Simulation summary

formula	symmetry	theory	energy above hull [meV/atom]	cohesive energy [eV/atom]	states at Fermi level [per eV per atom]	unenhanced Sommerfeld coefficient [mJ/(mol K²)]	density [g/cm³]	formation energy with spin-orbit coupling [eV/atom]
UAuHgTe3	Cmcm	r²SCAN+rVV10	89	3.50	0.31	4.38	9.71	-0.482